Computed values

Crystal & Space group & Theory & Unit cell volume [Å³] & Number of formula units Z & Volume per atom [Å³] \\
\hline
hexagonal AlGaSc & P-6m2, hexagonal & DFT-PBEsol & 52.11 & 1 & 17.37 \\